* As2GeSc6Se3 (C2/m, monoclinic): r2SCAN elastic constant (C44) 79.0 GPa, elastic constant (C55) 52.0 GPa, elastic constant (C66) 48.7 GPa, elastic constant (C15) 14.5 GPa, elastic constant (C25) -6.8 GPa, elastic constant (C35) -5.2 GPa
* AsBaHMg (P3m1, trigonal): PET-MAD-S 1.6 (machine-learned potential) volume 22.6 Å³/atom
* Cu2Ga3Mg4 (C2/m, monoclinic): r2SCAN elastic constant (C11) 78.7 GPa, elastic constant (C12) 47.8 GPa, elastic constant (C13) 41.2 GPa, elastic constant (C22) 132 GPa, elastic constant (C23) 45.6 GPa, elastic constant (C33) 111 GPa
* TiMo2AlC2 (P63/mmc): r2SCAN surface energy of the lowest termination of the easiest face at the C-rich limit 2.01 J/m², work function of the lowest termination of the easiest face at the C-rich limit 4.10 eV